First-principles data

According to DFT (r2SCAN), V3Au2 in I4/mmm has a G of 51.3 GPa, a Young's modulus of 138 GPa, a lateral contraction ratio ν of 0.34, a theoretical density of 12 g/cm³, a hydrostatic bulk modulus of 146 GPa and a universal anisotropy index A^U of 1.0. According to DFT (r2SCAN), PdCu2Sn4 in R-3m has a G of 31.6 GPa, a Young's modulus of 84.6 GPa, a lateral contraction ratio ν of 0.34, a theoretical density of 8.24 g/cm³, a hydrostatic bulk modulus of 86.7 GPa and a universal anisotropy index A^U of 0.32.